Simulation summary

TM run on ordered Hf0.5Zr0.5Ge in Pm (remark: doubtful: it includes the strain energy of another functional's geometry) finished: ΔE_mix vs. Cmcm ZrGe and Cmcm HfGe = 1.486 meV atom⁻¹